DFT results

Cd2Mn3O8 [C2/m, monoclinic] was studied in r2SCAN+U, where its magnetic moment per atom equals 0.7 μB/atom.